First-principles data

r2SCAN run on F6HfPb (P2_1/m) finished: volume of the unit cell (Z = 2) = 217.1 Å³, volume per atom = 13.57 Å³
r2SCAN run on Ba7Ga4Ge9 (Fmm2) finished: cell volume (80 atoms) = 2300 Å³
PBE run on AlBi4CdSr2 (I-4m2) finished: unit cell volume (16 atoms) = 503.3 Å³, volume per atom = 31.45 Å³
SevenNet-0 (machine-learned potential) run on AlAu10GaMg2 (P-4m2) finished: unit cell volume = 265.0 Å³, number of atoms in the cell = 14, volume per atom = 18.93 Å³
HSE06 run on CuLi2O8W2 (P-1) finished: unit cell volume (Z = 1) = 140.9 Å³
LDA+U run on GaIr3Y2 (R-3m) finished: volume of the unit cell (hexagonal axes) = 307.9 Å³, number of atoms in the cell = 18
r2SCAN run on CaCu2La2O6 (I4/mmm) finished: unit cell volume = 280.5 Å³, number of atoms in the cell = 22, volume per atom = 12.75 Å³
SevenNet-l3i5 (machine-learned potential) run on C4SiTa2Zr (R3m) finished: cell volume (hexagonal axes) = 268.7 Å³, number of formula units Z = 3